DFT results

formula  space group  method  result
TaFe2As3  Pmn21  r2SCAN+rVV10  net moment 0.00 μB per formula unit
Sc5ZrZn6  Cmmm  DFT-r2SCAN  total magnetic moment per formula unit 1.37 μB
PuCeBr₆  C2/m  r2SCAN+rVV10  total magnetic moment per formula unit 6.0 μB
ZnCo  P6̄m2  DFT (LDA)  magnetic moment 1.34 μB/formula unit
AgSc₂O₆P  C2/c  r2SCAN+rVV10  total magnetic moment per formula unit 0.00 μB
Pt₂Ta₃  I4/mmm  DFT-r2SCAN  total spin moment per formula unit 0.00 μB
MoZr₂O₆  C2/m  DFT-r2SCAN  net magnetic moment per formula unit 0.00 μB
rutile VO2  P42/mnm  DFT-PBE  net magnetic moment per formula unit 1.00 μB